1. MoS₂Se₂W in P6̄m2, No. 187: PET-MAD-S 1.6+D3(BJ) (machine-learned potential) cell volume V 114.9 Å³, number of atoms in the cell 6, volume per atom 19.15 Å³
2. B₄Co₃Fe in Pm, No. 6: r²SCAN cell volume V 61.44 Å³, number of formula units Z 1
3. Ag5In4Sn in Cm: PET-MAD-S 1.6 (machine-learned potential) cell volume V 428.4 Å³, number of formula units Z 2
4. Cs₂NaO₄Sb in I4̄, No. 82: r²SCAN cell volume V (Z = 2) 347.0 Å³
5. BaHf₂O₆Sr in R3m, No. 160: PBE (remark: doubtful) cell volume V (hexagonal axes, 30 atoms) 433.9 Å³
6. orthorhombic AlO₃Y: r2SCAN+D3(BJ) cell volume V 201.6 Å³, number of formula units Z 4
7. MgLa3Y2 in P4/mmm: r²SCAN (remark: doubtful: it relaxed to a cell whose proportions differ from the given one's by over 8%) cell volume V (Z = 1) 206.1 Å³
8. MnCuGa in P63/mmc: r²SCAN (remark: doubtful) cell volume V 81.41 Å³, number of formula units Z 2
9. Ba2SnBi5 in I4mm: PBEsol cell volume V (16 atoms) 522.7 Å³
10. CNNbTi in R3m, No. 160: PBEsol cell volume V (hexagonal axes, Z = 3) 122.5 Å³
11. chalcopyrite CuInS2 in I-42d: rVV10 cell volume V (Z = 4) 354.1 Å³, volume per atom 22.13 Å³
12. CsC6 in P63/mmc: r2SCAN+rVV10 cell volume V (14 atoms) 188.4 Å³, volume per atom 13.46 Å³
13. Sc2HfIn in P4/mmm: PET-OMat-S (machine-learned potential) cell volume V 91.81 Å³, number of formula units Z 1
14. Bi₆F₂FeO₁₄P₂ in C2/c, No. 15: r2SCAN+U cell volume V (100 atoms) 1497 Å³
15. GaSb in Immm, No. 71: PET-MAD-S 1.6 (machine-learned potential) cell volume V 93.30 Å³, number of atoms in the cell 4, volume per atom 23.32 Å³
16. rutile-type O₂Zr: r2SCAN+rVV10 cell volume V 76.74 Å³, number of formula units Z 2
17. InPd in Cmcm, No. 63: PBEsol cell volume V (Z = 4) 158.8 Å³, volume per atom 19.85 Å³
18. CdI₈Na₃Rb₃ in R3̄m, No. 166: r2SCAN+rVV10 cell volume V (hexagonal axes) 1859 Å³, number of formula units Z 3, volume per atom 41.32 Å³
19. ordered CdSe₀.₇₅Te₀.₂₅ in P3m1, No. 156: SevenNet-0+D3(BJ) (machine-learned potential) cell volume V (8 atoms) 241.1 Å³
20. Sc2Co3In in P63/mmc: r²SCAN cell volume V 191.2 Å³, number of formula units Z 2
21. ordered LaBr₁.₅Cl₁.₅ in P6̄, No. 174: r2SCAN+D3 cell volume V (8 atoms) 228.2 Å³
22. FeNi₃Pt₄ in I4/mmm, No. 139: PET-OMat-S (machine-learned potential) cell volume V 214.4 Å³, number of formula units Z 2
23. SbSc₄Te₃ in I4/mmm, No. 139: PBEsol cell volume V (Z = 2) 391.2 Å³
24. HgMgP₄Si₂ in I4̄, No. 82: r2SCANh cell volume V 333.6 Å³, number of formula units Z 2